Calculated properties

At the DFT (r2SCAN) level, the Cr-Ni-Pt compound Cr₂Ni₃Pt₄ in #12 shows a shortest Cr–Ni distance of 2.56 Å and a shortest Ni–Pt distance of 2.59 Å.
According to r2SCAN+rVV10, RhCl₄F₆ in #14 has a shortest Rh–F distance of 1.83 Å and a first-neighbor distance r(Cl–Cl) of 1.96 Å.
According to DFT (r2SCAN), V2O(PO4) in I41/amd has a shortest P–O distance of 1.53 Å and a shortest V–O distance of 2.05 Å.
According to r2SCAN+U, the sodium silver manganese chloride NaAg₂MnCl₆ in #1 has a shortest Mn–Cl distance of 2.48 Å, a shortest Ag–Cl distance of 2.53 Å and a shortest Na–Cl distance of 2.72 Å.
At the r2SCAN+rVV10 level, the tantalum platinum selenide Ta₂PtSe₆ in #12 shows a shortest Pt–Se distance of 2.45 Å and a shortest Ta–Se distance of 2.60 Å.
At the DFT (r2SCAN) level, Hf2Sn in Cmmm shows a shortest Hf–Sn distance of 3.00 Å and a first-neighbor distance r(Hf–Hf) of 3.02 Å.
According to r2SCAN+rVV10, C₁₅H₁₅ClO₆ in #4 has a shortest C–H distance of 1.08 Å, a shortest C–O distance of 1.20 Å, a first-neighbor distance r(C–C) of 1.38 Å and a shortest C–Cl distance of 1.74 Å.
At the r2SCAN+rVV10 level, the cesium rubidium silver bromide CsRbAgBr₄ in #63 shows a shortest Ag–Br distance of 2.66 Å, a shortest Rb–Br distance of 3.49 Å and a shortest Cs–Br distance of 3.50 Å.
At the r2SCAN+rVV10 level, Cd₂BaAsP in #156 shows a shortest Cd–P distance of 2.69 Å, a shortest Cd–As distance of 2.71 Å and a shortest Ba–P distance of 3.26 Å.
According to r2SCAN+rVV10, GaPSe₄ in #20 has a shortest P–Se distance of 2.20 Å and a shortest Ga–Se distance of 2.40 Å.
At the DFT (r2SCAN) level, Bi₄CaSi₃O₁₃ in #173 shows a shortest Si–O distance of 1.62 Å, a shortest Bi–O distance of 2.23 Å and a shortest Ca–O distance of 2.40 Å.
According to DFT (r2SCAN), the La-Ir-Cu-Sn compound La₂Ir₃CuSn₄ in #115 has a shortest Ir–Sn distance of 2.59 Å, a shortest Cu–Sn distance of 2.64 Å and a shortest La–Ir distance of 3.45 Å.
According to DFT (r2SCAN), the Y-Mn-Sn compound Y₄MnSn₈ in #25 has a shortest Mn–Sn distance of 2.57 Å, a first-neighbor distance r(Sn–Sn) of 2.93 Å and a shortest Y–Sn distance of 3.15 Å.
According to r2SCAN+rVV10, the potassium uranium plutonium selenide K₂UPu₂Se₆ in #12 has a shortest U–Se distance of 2.83 Å, a shortest Pu–Se distance of 2.91 Å and a shortest K–Se distance of 3.31 Å.
At the DFT (r2SCAN) level, the Y-Ru-Al compound YRuAl in #62 shows a shortest Ru–Al distance of 2.59 Å and a shortest Y–Ru distance of 2.84 Å.
At the DFT (r2SCAN) level, the scandium hafnium zirconium nitride Sc₃HfZr₄N₈ in #166 shows a shortest Hf–N distance of 2.25 Å, a shortest Sc–N distance of 2.26 Å and a shortest Zr–N distance of 2.27 Å.
According to DFT (r2SCAN), the Pd-Au-Zn compound Pd₂Au₂Zn in #139 has a shortest Pd–Zn distance of 2.59 Å and a shortest Pd–Au distance of 2.85 Å.
At the r2SCAN+rVV10 level, the rubidium sodium tungsten selenide RbNaWSe₄ in #11 shows a shortest W–Se distance of 2.30 Å, a shortest Na–Se distance of 2.98 Å and a shortest Rb–Se distance of 3.38 Å.
At the DFT (r2SCAN) level, the Ba-Sr-Pt compound Ba₅Sr₃Pt₂ in #72 shows a shortest Sr–Pt distance of 2.99 Å, a shortest Ba–Pt distance of 3.03 Å and a first-neighbor distance r(Ba–Ba) of 4.31 Å.
According to DFT (r2SCAN), the strontium iridium indium germanide SrIr₄In₂Ge₄ in #121 has a shortest Ir–Ge distance of 2.37 Å, a shortest Ir–In distance of 2.77 Å and a shortest Sr–Ge distance of 3.23 Å.
At the r2SCAN+rVV10 level, C9H18ClNO2 in P21 shows a shortest H–N distance of 1.04 Å, a shortest C–H distance of 1.08 Å, a shortest C–O distance of 1.21 Å and a shortest H–Cl distance of 2.16 Å.
At the r2SCAN+U+rVV10 level, the cerium iron iodide CeFeI₆ in #162 shows a shortest Fe–I distance of 2.86 Å and a shortest Ce–I distance of 3.01 Å.
According to r2SCAN+rVV10, C10H7ClN4 in P-1 has a shortest C–H distance of 1.08 Å, a first-neighbor distance r(N–N) of 1.13 Å, a shortest C–N distance of 1.30 Å, a first-neighbor distance r(C–C) of 1.37 Å and a shortest C–Cl distance of 1.75 Å.
At the r2SCAN+rVV10 level, the zinc gallium sulfide ZnGa₂S₄ in #166 shows a shortest Ga–S distance of 2.19 Å and a shortest Zn–S distance of 2.48 Å.
At the DFT (r2SCAN) level, the Ba-Ag-Al compound Ba₂AgAl₇ in #115 shows a shortest Ag–Al distance of 2.70 Å, a first-neighbor distance r(Al–Al) of 2.70 Å and a shortest Ba–Al distance of 3.48 Å.
According to DFT (r2SCAN), Sr3OS2 in P-3m1 has a shortest Sr–O distance of 2.72 Å and a shortest Sr–S distance of 2.96 Å.
At the r2SCAN+U level, MnMgSi₂O₆ in #61 shows a shortest Si–O distance of 1.60 Å, a shortest Mg–O distance of 2.04 Å and a shortest Mn–O distance of 2.08 Å.
According to DFT (r2SCAN), the potassium lead tin oxide K₂PbSnO₄ in #31 has a shortest Sn–O distance of 1.95 Å, a shortest Pb–O distance of 2.17 Å and a shortest K–O distance of 2.65 Å.
At the DFT (r2SCAN) level, the La-Rh-In compound LaRh₂In in #194 shows a shortest Rh–In distance of 2.73 Å and a shortest La–Rh distance of 3.05 Å.
At the r2SCAN+rVV10 level, UOI3 in C2/m shows a shortest U–O distance of 2.19 Å and a shortest U–I distance of 2.88 Å.
At the DFT (r2SCAN) level, SrPt2Sn2 in C2/m shows a shortest Pt–Sn distance of 2.67 Å and a shortest Sr–Pt distance of 3.27 Å.
According to DFT (r2SCAN), the Ca-Zn-Ga compound Ca₂ZnGa₆ in #12 has a shortest Zn–Ga distance of 2.61 Å, a first-neighbor distance r(Ga–Ga) of 2.63 Å and a shortest Ca–Ga distance of 3.09 Å.